BaCa3Al8 (space group P3m1) | r²SCAN | R at λ = 450 nm 60 % | R at λ = 550 nm 57 % | R at λ = 633 nm 58 % | R at λ = 650 nm 59 %
Nb2W3Mo4 (space group P-3m1) | r²SCAN | R at λ = 450 nm 57 % | R at λ = 550 nm 56 % | R at λ = 633 nm 60 % | R at λ = 650 nm 60 %
TiNbAuZn (space group Pmmm, #47) | r²SCAN | R at λ = 450 nm 48 % | R at λ = 550 nm 50 % | R at λ = 633 nm 54 % | R at λ = 650 nm 55 %
SrRhPdGe2 (space group P4/nmm, #129) | r²SCAN | R at λ = 450 nm 47 % | R at λ = 550 nm 60 % | R at λ = 633 nm 60 % | R at λ = 650 nm 60 %
Ni9Zn2Al (space group P4/mmm, #123) | r²SCAN | R at λ = 450 nm 62 % | R at λ = 550 nm 67 % | R at λ = 633 nm 67 % | R at λ = 650 nm 67 %
Y2Pt3AuGa4 (space group P-4m2) | r²SCAN | R at λ = 450 nm 46 % | R at λ = 550 nm 56 % | R at λ = 633 nm 61 % | R at λ = 650 nm 61 %
CoAl6 (space group Cmcm) | r²SCAN | R at λ = 450 nm 64 % | R at λ = 550 nm 69 % | R at λ = 633 nm 71 % | R at λ = 650 nm 71 %
Sn3TeSe2 (space group Immm, #71) | r2SCAN+rVV10 | R at λ = 450 nm 67 % | R at λ = 550 nm 70 % | R at λ = 633 nm 64 % | R at λ = 650 nm 64 %